First-principles data

Task: estimate the DFT-r2SCAN result for tetragonal Sc₄Ru₃Ag (space group P4/mmm, No. 123).
Answer: average QTAIM charge of Sc 1.50 e, average QTAIM charge of Ru -1.63 e and average QTAIM charge of Ag -1.10 e